Compound	Symmetry	Method	Remark	Result
Mg2V3O8	P63mc, #186	DFT-HSE06	doubtful: the cells may differ in a second way, such as a distortion that only some of them made, so their differences needn't come from the stated change	cell volume 272.8 Å³; number of formula units Z 2
cubic antiperovskite Sr3SnO	-	MACE-MPA-0 (machine-learned potential)	-	cell volume (5 atoms) 137.4 Å³